- ordered In₀.₂₅Al₀.₇₅P₀.₇₅As₀.₂₅ (Pmm2), under 1.5 GPa pressure: PBEsol lowest optical phonon at the zone centre (negative if imaginary) 68.73 cm⁻¹, mean electronic relative permittivity 9.126, long-wavelength refractive index (mean over directions) 3.021
- ScSbSe3 (R3m), Pm on Sb's site, in the growth that favours it most: r²SCAN+rVV10 with HSE06 band edges (remark: further charges may be stable) formation energy with Fermi level in mid gap 0.36 eV
- La₃Pt₃Al₈ (C2/m): r2SCAN electrons per atom (filled shells, La 5d) 2.4, band centre from the Fermi level (filled shells, La 5d) -2.71 eV, electrons per atom (filled shells, La 4f) 0.2, band centre from the Fermi level (filled shells, La 4f) -1.91 eV, electrons per atom (filled shells, Pt 5d) 9.0, band centre from the Fermi level (filled shells, Pt 5d) -3.91 eV
- wolframite InNbO₄, (11-1)-oriented surface, O termination above O and O: r2SCAN surface energy 0.99 J/m2
- ZnSnSb₂ (I-42d), substitutional Al on the Sn site (Al_Sn): HSE06 transition level above valence band (0/-1) 0.02 eV, transition level below conduction band (0/-1) 0.56 eV
- SrCuSn (Imm2): r2SCAN electrons per atom (filled shells, Cu 3d) 9.8, band centre from the Fermi level (filled shells, Cu 3d) -2.72 eV, electrons per atom (filled shells, Sn 5s) 1.6, band centre from the Fermi level (filled shells, Sn 5s) -7.23 eV, electrons per atom (filled shells, Sn 5p) 3.7, band centre from the Fermi level (filled shells, Sn 5p) -1.96 eV
- CuAg₂Zn (Imm2): r2SCAN mean interband ε2 from 800 to 2500 nm 37
- Y₂ZrSb₃ (I4/mmm), (100)-oriented surface, 8.5 Å slab: PBEsol density of states within about 0.2 eV of the Fermi level 0.538 states/eV per atom
- NaSn₂As₂ (R-3m), wavelength: 633, thickness: 10: r²SCAN+rVV10 least plasma energy over polarisations 1.96 eV, ratio of the second-greatest to the greatest of the three principal plasma energies 1, width of the clear window above the lowest plasmon 0.18 eV, reflectance at 633 nm 40 %, plasmonic quality −ε1/ε2 at 633 nm 0.00, lightness L* 71
- RbKPb2As2 (P3m1): r²SCAN + SOC valence spin splitting 140 meV, conduction spin splitting 270 meV, conduction spin splitting coefficient α 2.3 eV Å
- SrCd₂Sb₂ (P-3m1), n-type carriers: r²SCAN + SOC (remark: The undoped crystal's own electrons and holes change the coefficient by 10 μV/K or more up to 10¹⁹ per cm³ at 600 K and up to 10¹⁹ at 900 K, and the second set's often at heavier doping and lower temperature too. Those values hang on the gap, and on giving electrons and holes the same relaxation time. r2SCAN usually makes a gap too narrow. HSE06 gives these bands a gap of 0.40 eV) highest power factor over relaxation time (300 K) 6.0 ×10¹⁰ W/(m K² s), highest power factor over relaxation time (600 K) 21 ×10¹⁰ W/(m K² s), highest power factor over relaxation time (900 K) 41 ×10¹⁰ W/(m K² s)
- Ca3Sn (P63/m): r2SCAN shear modulus 19.0 GPa, Young's modulus 45.9 GPa, Poisson ratio 0.21, density 3.13 g/cm³, hydrostatic bulk modulus 24.9 GPa, universal anisotropy index 0.59
- ScRhIrSi2 (I-4m2): r2SCAN resistivity times mean free path along worst axis 18.5 ×10⁻¹⁶ Ω m²
- Ca₃C₃S (Cm): r2SCAN formation energy -0.82 eV/atom
- Hf₄PdPt (P4/mmm): r2SCAN states at Fermi level with spin-orbit coupling 0.51 per eV per atom
- SrMg₃SnN₄ (Cm), (010)-oriented surface, 6.9 Å slab: HSEsol calculated smallest direct gap 0.905 eV
- ordered Ba₀.₂₅Ca₀.₇₅CO₃ (R32): r2SCAN (remark: signs depend on the cell's orientation) second-harmonic coefficient (d11) 1.53 pm/V
- CaAl2O4 (P21/m), (010) surface, 5.7 Å film: HSE06 surface electron affinity 1.20 eV
- Ti3MoC4 (R-3m): r2SCAN density 5.88 g/cm³, energy above competing phases 62 meV/atom, cohesive energy 7.02 eV/atom, states at Fermi level 0.24 per eV per atom
- LaYCu₃ (Cmcm): r2SCAN bulk modulus 71 GPa
- AgNpTiO6 (P-31c): HSE06 calculated least direct gap 1.95 eV, calculated band gap with spin-orbit coupling 1.57 eV, calculated least direct gap with spin-orbit coupling 1.63 eV
- Sc₅Ge₂Bi₂ (Cmce): r2SCAN unscreened plasma energy of free electrons 1.54 eV, least unscreened plasma energy over polarisations 1.00 eV, lowest plasmon 15.62 eV, sunlight absorbed by an opaque piece 53 %, daylight through a 10 nm film 30 %, width of hyperbolic range 0.00 eV
- Ba₂NiPtO₆ (P2₁/m): r²SCAN+U magnetic moment 0.00 μB/atom
- SnVO₂ (C2/m), neutral O vacancy (Vac_O), oxygen-rich environment: r²SCAN+U unrelaxed formation energy 5.37 eV, change of net moment 0.1 μB